GeSi₃O₈ (P3₂21) was studied in HSE06, where its high-frequency dielectric constant ε∞ equals 2.45, its index of refraction equals 1.56, its birefringence δ equals 0.011, its below-bandgap Fresnel reflectance equals 0.048 and its electronic polarisability equals 12.0 Å³ per formula unit.

Within r2SCAN and r2SCAN+rVV10, Mg3Hg2Se5 (I-4m2) is found to have a high-frequency dielectric constant ε∞ of 6.31, an ionic dielectric constant ε_ion of 5.22, an index of refraction of 2.51, a birefringence δ of 0.171, a below-bandgap Fresnel reflectance of 0.185 and an electronic polarisability of 41.5 Å³ per formula unit.